Simulation summary

formula	space group	theory	Poisson's ratio ν	mass density [g/cm^3]	bulk modulus (K) [GPa]
Y2MgCu3Ge4	P-4m2	r2SCAN	0.31	6.41	95.5